Formula, Symmetry, Theory, Reflectance (λ = 450 nm) [%], Reflectance (λ = 550 nm) [%], Reflectance (λ = 633 nm) [%], Reflectance (λ = 650 nm) [%]
MgIn(BO3)2, "R-3, #148", r2SCAN, 5, 9, 7, 7
Y2Cu4AgGa3, "P-4m2, #115", r2SCAN, 36, 65, 77, 78
ZrCo2Ge2, I4/mmm, r2SCAN, 42, 45, 44, 44
ScTaB4, "Immm, #71", r2SCAN, 49, 53, 56, 56
ordered AgGa0.5Al0.5, "Pmm2, #25", r2SCAN, 74, 72, 73, 74
ZrMoP, "P-62m, #189", r2SCAN, 51, 54, 53, 52
Pd4SnB, "Cmc2_1, #36", r2SCAN, 45, 54, 57, 59
NiPt2Te6, "C2/m, #12", r2SCAN+rVV10, 50, 51, 51, 51
Zr4Ni3Ir, "Pmm2, #25", r2SCAN, 50, 54, 56, 57
Ti3TaGa2N2, "P3m1, #156", r2SCAN, 54, 54, 51, 51
VMoNi2, "P4/mmm, #123", r2SCAN, 59, 60, 61, 61
Mn6CoRu, Cmmm, r2SCAN, 57, 57, 55, 55
BaRh2GeAs, I4mm, r2SCAN, 38, 42, 49, 49
SnSb2Te3, P-3m1, r2SCAN+rVV10, 68, 63, 62, 62
CaNbRh, "P4/nmm, #129", r2SCAN+rVV10, 53, 61, 59, 57
CaCuSi, "P6_3/mmc, #194", r2SCAN, 64, 66, 61, 59